Computed values

At the r²SCAN level, GdMgAu (space group P-62m) shows a gadolinium electric field gradient (Vzz) of 5.31 ×10²¹ V/m², an abs(CQ) for Gd of 163 MHz, a max. NQR freq. (Gd) of 81.5 MHz, a magnesium electric field gradient (Vzz) of 0.42 ×10²¹ V/m² and a Mg quadrupolar asymmetry parameter ηQ of 0.40.
At the r²SCAN level, Ag3 Ir1 (space group Pm-3m, cubic) shows a calculated band-gap energy of 0.00 eV.
According to r2SCAN+rVV10, Ag1 In1 Te4 Zn2 (space group I-42m, tetragonal) has an E(VB) − E(VB−1) of 0.00 eV.
At the r2SCAN+rVV10 level, a film of cubic ScPt(110) on orthorhombic perovskite BaTiO3(010) (remark: this method failed a lab check: work of separation) shows a work of separation of 2.11 J/m^2.